Within r2SCAN, CaLa<sub>5</sub>Al<sub>3</sub> (space group P6<sub>3</sub>/mcm) is found to have a reflectance at 450 nm of 61 %, a reflectance at 550 nm of 61 %, a reflectance at 633 nm of 62 % and a reflectance at 650 nm of 62 %. La<sub>2</sub>InN<sub>3</sub> (space group C2/c) was studied in r2SCAN, where its bulk modulus K equals 95 GPa.